At the r2SCAN level, double perovskite Ca2ScTaO6 shows a ΔEf of -3.50 eV atom⁻¹.
At the r2SCAN level, GdNbO3 [Pca21] shows a ΔEf of -3.25 eV atom⁻¹.
At the r2SCAN level, SrIr2In9 [P6/mmm] shows a ΔEf of -0.34 eV atom⁻¹.
According to r2SCAN, W2CSi [Imm2] has a ΔEf of 0.28 eV atom⁻¹.
According to HSE06, Mg3Au2Cu [Cmmm] has a ΔEf of -0.43 eV atom⁻¹.
According to PBEsol, MgMnMo2O8 [P2] (1/1 SL) has a ΔEf of -2.16 eV atom⁻¹.
At the r2SCAN level, Y5Ir3 [P4/ncc] shows a ΔEf of -0.83 eV atom⁻¹.
In experiments on As2S3 (orpiment, P21/c), the formation enthalpy is -96.2 kJ/mol, or -0.199 eV/atom (298.15 K). According to r2SCAN+rVV10, orpiment (arsenic(III) sulfide) [P21/c] (nonmagnetic calculation) has a ΔEf of -0.17 eV atom⁻¹.
At the HSEsol level, Tb4GaSbS9 [Aea2] shows a ΔEf of -1.78 eV atom⁻¹.
According to r2SCAN, BaMg30B42 [P31m] has a ΔEf of -0.14 eV atom⁻¹.
At the OFR2 level, Fe3Co5 [Cmmm] shows a ΔEf of -0.06 eV atom⁻¹.
At the PBEsol level, ZrWV2C4 [C2/m] shows a ΔEf of -0.44 eV atom⁻¹.